Calculated properties

formula & space group & method & remark & result \\
\hline
KBa7Bi3Se3 & R3 & r2SCAN+rVV10 & - & net magnetic moment 0.00 μB per formula unit \\
Rb$_{4}$Hf$_{3}$O$_{8}$ & R$\bar{3}$m, no. 166 & r2SCAN meta-GGA & - & total spin moment 0.00 μB/formula unit \\
SnNF & P4/nmm, no. 129 & r2SCAN meta-GGA & - & net moment 0.00 μB/formula unit \\
BaCaZn & I4mm & r2SCAN meta-GGA & - & total spin moment per formula unit 0.10 μB \\
Sc$_{6}$Fe$_{2}$Zn & Immm, no. 71 & r2SCAN meta-GGA & - & magnetic moment 1.88 μB/formula unit \\
dimanganese silicate & Fd$\bar{3}$m, no. 227 & r2SCAN meta-GGA & - & magnetic moment 0.00 μB per formula unit \\
Li$_{3}$Ca$_{4}$RhN$_{4}$ & Pm, no. 6 & r2SCAN meta-GGA & - & net magnetic moment 0.00 μB per formula unit \\
BaNiH3 & Pm-3m & r2SCAN meta-GGA & - & magnetic moment 0.00 μB/formula unit \\
nickel manganite & P4$_{1}$22, no. 91 & r2SCAN+U & - & magnetic moment per formula unit 6.00 μB \\
CoGa$_{2}$F$_{9}$ & C2/m, no. 12 & r2SCAN+U & - & total spin moment 0.00 μB/formula unit \\
SrGe$_{4}$O$_{9}$ & P321, no. 150 & r2SCAN meta-GGA & - & net moment 0.00 μB/formula unit \\
Ru$_{3}$P$_{4}$ & P$\bar{1}$, no. 2 & r2SCAN+rVV10 & - & net magnetic moment 0.00 μB per formula unit \\
TiTcO$_{4}$ & P2$_{1}$2$_{1}$2, no. 18 & r2SCAN+U & - & total magnetic moment 0.00 μB/formula unit \\
Fe$_{2}$Au$_{6}$Cu & C2/m, no. 12 & r2SCAN meta-GGA & another spin order may be lower & magnetic moment 7.09 μB per formula unit \\
ScGa$_{3}$O$_{6}$ & Cm, no. 8 & r2SCAN meta-GGA & - & total spin moment 0.00 μB per formula unit \\
Pu$_{2}$BeSi$_{3}$ & Fmmm, no. 69 & r2SCAN meta-GGA & - & magnetic moment 0.00 μB/formula unit \\